DFT results

Calculations on the (110) face of MoRh$_{2}$Ti$_{3}$ (P4/mmm) (8.8 Å film) with HSE06 yield a theoretical bandgap of 0.00 eV.
With HSE06, we obtain for LuO$_{3}$Ti perovskite a magnitude of the largest Ti magnetic moment within atomic spheres of 0.68 μB.
Calculations on ordered W₀.₅Mo₀.₅AsBr (P3m1) with GW (G₀W₀@PBEsol) yield a theoretical bandgap of 0.83 eV.
Calculations on Mg4Pd5Bi (P4/mmm) with r2SCAN yield a CIE 1976 lightness of 83, a CIELAB red-green coordinate a* of 2, a CIELAB b* (+ yellow, − blue) of 7 and a C* (CIELAB color) of 7.
With SevenNet-l3i5+D3(BJ) (machine-learned potential), we obtain for GaIn$_{6}$Sb$_{7}$ (R3) a minimum optical phonon frequency ω$_{min}$ at the Γ point (imaginary modes negative) of 33.39 cm^-1.
Calculations on BaPt$_{2}$Zn$_{9}$ (I4$_{1}$/amd) with r2SCAN yield a density of states at the Fermi level with spin-orbit coupling of 0.44 per eV per atom.
Calculations on ordered NbRhAs$_{0.75}$P$_{0.25}$ (Pm) with HISS yield a theoretical bandgap of 0.00 eV.
Calculations on K3LiAs2O7 (C2221) with r2SCAN yield a formation energy from the elements of -1.88 eV atom⁻¹.